When a neutral titanium-on-potassium antisite defect (site 1 of 2) in K3TiTa2O9 (space group P-3m1) (30-atom supercell, elemental reference states) is calculated with r2SCAN+D3(BJ), the formation energy E_f is -3.92 eV.
When a neutral Cr vacancy in CdInCrS4 (space group Imma) (Cr-rich) is calculated with r2SCAN meta-GGA, the formation energy E_f is 5.71 eV.
When a neutral carbon vacancy defect (site 4 of 6) in ordered Ta1.5Nb0.5VC3 (space group P3m1) (48-atom supercell, elemental reference states) is calculated with PET-OMAD-S (machine-learned potential), the formation energy E_f is -0.10 eV.
When neutral interstitial yttrium in Y8C3NS4 (space group R-3m) (32-atom supercell, elemental reference states) is calculated with r2SCAN+D3(BJ), the formation energy E_f is 6.38 eV.
When a neutral cesium vacancy defect in CsMg2Cd2As3 (space group P4mm) (32-atom supercell, elemental reference states) is calculated with DFT (PBEsol), the formation energy E_f is 2.81 eV.
When a neutral tellurium vacancy defect in GeTe (germanium telluride) (space group R-3m) (Te-rich) is calculated with r2SCAN+rVV10, the formation energy E_f is 2.13 eV.
We ran r2SCAN meta-GGA on a neutral oxygen vacancy defect in ZnBeO2 (space group I-42d) (O-rich) and found that its formation energy E_f is 5.26 eV.
We ran r2SCAN+rVV10 on neutral interstitial selenium in ordered TaWSe3.5Te0.5 (space group Pm) (24-atom supercell, elemental reference states) and found that its formation energy E_f is 2.26 eV.
We ran r2SCAN meta-GGA on a neutral silver vacancy defect in Mg6RhAg (space group I4/mmm) (72-atom supercell, elemental reference states) and found that its formation energy E_f is 0.41 eV.
We ran r2SCAN meta-GGA on a neutral carbon vacancy defect in Ti4C3O (space group Cmmm) (Wyckoff position 4e at (0.25, 0.25, 0), C-rich limit) and found that its formation energy E_f is 0.98 eV.
We ran r2SCAN meta-GGA on a neutral O vacancy in Sr2Cu2ZnO2S2 (space group I4/mmm) (O-rich) and found that its formation energy E_f is 5.03 eV.
We ran HSE06 hybrid DFT on a neutral Ti-on-Zn antisite in Ti2ZnAl (space group P4/mmm) (32-atom cell, from the pure elements) (remark: doubtful: it includes the strain energy of another functional's geometry) and found that its formation energy E_f is 1.01 eV.
We ran r2SCAN+D3(BJ)-ATM on a neutral Rh vacancy (site 2 of 3) in Rh3Cu (space group C2/m) (32-atom cell, Cu-rich) and found that its formation energy E_f is 1.63 eV.
We ran DFT (PBEsol) on a neutral sodium vacancy defect (site 1 of 2) in Na3LaCl6 (space group R-3) (30-atom supercell, elemental reference states) and found that its formation energy E_f is 5.15 eV.
We ran r2SCAN meta-GGA on a neutral P-on-Sb antisite (site 2 of 2) in Al7P2As3Sb2 (space group R3m) (56-atom cell, from the pure elements) and found that its formation energy E_f is -1.18 eV.
We ran r2SCAN meta-GGA on a neutral palladium vacancy defect in NaPd3Si2 (space group Imm2) (Pd-rich) and found that its formation energy E_f is 1.66 eV.
When a neutral zinc vacancy defect in cubic zinc nitride (Zn-rich) is calculated with r2SCAN meta-GGA, the formation energy E_f is 2.27 eV.
When a neutral tellurium vacancy defect in Sr10Sb2Te7 (space group I-4m2) (Te-rich) is calculated with r2SCAN+rVV10, the formation energy E_f is 4.52 eV.
We ran r2SCAN meta-GGA on a neutral oxygen vacancy defect in SrAl2O4 (strontium aluminate) (space group P63) (O-rich growth conditions, 6c site at fractional coordinates (0.09, 0.37, 0.51)) and found that its formation energy E_f is 6.38 eV.
We ran HSE06 hybrid DFT on a neutral arsenic vacancy defect (site 4 of 7) in ordered GaAs0.875Sb0.125 (space group Pm) (32-atom supercell, elemental reference states) (remark: doubtful: it includes the strain energy of another functional's geometry) and found that its formation energy E_f is 3.55 eV.
We ran HSE06+D3(BJ) on neutral hydrogen in an interstitial position in Sb4Se3 (space group R-3m) (28-atom simulation cell, Se-rich chemical potentials) (remark: doubtful: it includes the strain energy of another functional's geometry) and found that its formation energy E_f is 0.80 eV.
When neutral interstitial yttrium in YHfNi (space group P4/nmm) (24-atom supercell, elemental reference states) is calculated with HSE06 hybrid DFT (remark: doubtful: it includes the strain energy of another functional's geometry), the formation energy E_f is 2.36 eV.
When a neutral carbon vacancy defect (site 3 of 4) in ZrTi5C6 (space group P4/mmm) (48-atom supercell, elemental reference states) is calculated with r2SCAN meta-GGA, the formation energy E_f is 0.67 eV.
We ran PBEsol+D3 on a neutral indium vacancy defect (site 2 of 8) in ordered InP0.5As0.5 (space group Cm) (32-atom supercell, elemental reference states) (remark: doubtful: it includes the strain energy of another functional's geometry) and found that its formation energy E_f is 4.11 eV.